Simulation summary

Re₃B (rhenium boride) (space group Cmcm)
functional: optB86b-vdW
remark: from a calculation that gave no moduli
second-order elastic constant C11: 599 GPa
second-order elastic constant C12: 273 GPa
second-order elastic constant C13: 268 GPa
second-order elastic constant C33: 564 GPa
second-order elastic constant C44: -51.5 GPa
second-order elastic constant C66: 236 GPa

AlScIrPt (space group F-43m)
functional: PET-MAD-S 1.6 (machine-learned potential)
remark: doubtful: the cell is unstable against strain in DFT
second-order elastic constant C11: 137.6 GPa
second-order elastic constant C12: 201.8 GPa
second-order elastic constant C44: 74.83 GPa

AgCo₂AlTe₄ (silver cobalt aluminum telluride) (space group I4̄2m)
functional: r²SCAN
remark: not the ground state; doubtful: the cell is unstable against strain in DFT
second-order elastic constant C11: 16.81 GPa
second-order elastic constant C12: 117.7 GPa
second-order elastic constant C13: 56.21 GPa
second-order elastic constant C33: 73.49 GPa
second-order elastic constant C44: 14.78 GPa

LaIrNbO₆ (lanthanum iridium niobium oxide) (space group P3̄1c)
functional: SevenNet-l3i5 (machine-learned potential)
second-order elastic constant C11: 174.8 GPa
second-order elastic constant C12: 129.2 GPa
second-order elastic constant C13: 112.3 GPa
second-order elastic constant C33: 168.0 GPa
second-order elastic constant C44: 4.57 GPa

Mn-Fe-Hf-Ga compound MnFeHfGa₂ (space group I4̄m2)
functional: r²SCAN
remark: doubtful: the cell is unstable against strain in DFT
second-order elastic constant C11: 84.87 GPa
second-order elastic constant C12: 172.3 GPa
second-order elastic constant C13: 69.89 GPa
second-order elastic constant C33: 190.8 GPa
second-order elastic constant C44: 72.23 GPa

Ga₅InBN₇ (space group R3m)
functional: PET-OMAD-S (machine-learned potential)
second-order elastic constant C11: 192.6 GPa
second-order elastic constant C12: 229.9 GPa
second-order elastic constant C13: 94.12 GPa
second-order elastic constant C33: 421.9 GPa
second-order elastic constant C44: 76.29 GPa

SnHg2F6 (space group P-62m)
functional: SevenNet-0 (machine-learned potential)
second-order elastic constant C11: 19.59 GPa
second-order elastic constant C12: 28.82 GPa
second-order elastic constant C13: 37.28 GPa
second-order elastic constant C33: 96.52 GPa
second-order elastic constant C44: 20.09 GPa

Nb-Mo-Ru-Pt compound NbMoRuPt (space group F4̄3m)
functional: PET-OMat-S (machine-learned potential)
second-order elastic constant C11: 179.9 GPa
second-order elastic constant C12: 242.6 GPa
second-order elastic constant C44: 95.98 GPa

Mn-Ru-Au-Al compound MnRuAuAl (space group F4̄3m)
functional: HSE
remark: doubtful: the cell is unstable against strain in DFT
second-order elastic constant C11: 156.8 GPa
second-order elastic constant C12: 170.3 GPa
second-order elastic constant C44: 97.23 GPa

TiVPd₂Si₄ (titanium vanadium palladium silicide) (space group P4/mmm)
functional: HSE
second-order elastic constant C11: 190.4 GPa
second-order elastic constant C12: 169.3 GPa
second-order elastic constant C13: 147.8 GPa
second-order elastic constant C33: 217.8 GPa
second-order elastic constant C44: -23.23 GPa

LaSc₂LuO₆ (lanthanum scandium lutetium oxide) (space group P3m1)
functional: MACE-MPA-0 (machine-learned potential)
remark: doubtful: the cell is unstable against strain in DFT
second-order elastic constant C11: 201.2 GPa
second-order elastic constant C12: 138.4 GPa
second-order elastic constant C13: 89.31 GPa
second-order elastic constant C33: 149.8 GPa
second-order elastic constant C44: 70.86 GPa

Cs₃In₃Sb₂ (cesium indium antimonide) (space group R3̄m)
functional: PET-MAD-S 1.6 (machine-learned potential)
second-order elastic constant C11: 32.11 GPa
second-order elastic constant C12: 20.18 GPa
second-order elastic constant C13: 10.50 GPa
second-order elastic constant C33: 30.29 GPa
second-order elastic constant C44: 1.52 GPa